Calculated properties

mascagnite (ammonium sulfate) by r2SCAN+rVV10 -> formation energy -0.91 eV/atom [experiment: formation enthalpy = -281.74 kcal/mol, or -0.8145 eV/atom (298 K)]
NbMo4SSe9 [Cm, No. 8] by r2SCAN+D3(BJ) -> formation energy -0.83 eV/atom
Pd6CuGa5 [P2/m, No. 10] by PBEsol -> formation energy -0.57 eV/atom
double perovskite Cs2NaInBr6 by TM -> formation energy -1.65 eV/atom
Ag2Ga2Te3S [C2, No. 5] by PET-OMAD-S+D3(BJ) (machine-learned potential) -> formation energy -0.22 eV/atom
antifluorite magnesium germanide [Fm-3m, No. 225] by RPA@r2SCAN -> formation energy -0.38 eV/atom [experiment: formation enthalpy = -115.2 kJ/mol (cubic, 298 K)]
tetrahydroxydiboron [P2_1/c, No. 14] by revPBE (remark: it relaxed far from the starting structure) -> formation energy -1.29 eV/atom [experiment: H4B2O4 (phase not stated): formation enthalpy = -1410 kJ/mol (single crystal, 298.15 K, solution reaction calorimetry)]
NiCuAl [Cmcm] by r²SCAN -> formation energy -0.41 eV/atom